Within SOGGA, ordered Sr0.75Ca0.25F2 (I4/mmm, No. 139) is found to have a volume of the unit cell of 366.5 Å³ and a number of atoms in the cell of 24.
Within OFR2, Ti3ScN4 (Cmmm, No. 65) is found to have a unit cell volume (Z = 2) of 157.0 Å³ and a volume per atom of 9.809 Å³.
TiS (P63/mmc) was studied in GGA-PBEsol, where its unit cell volume (Z = 2) equals 57.19 Å³.
ZnMg2TeO6 (P1, No. 1) was studied in PBE0, where its unit cell volume equals 221.8 Å³, its number of formula units Z equals 2 and its volume per atom equals 11.09 Å³.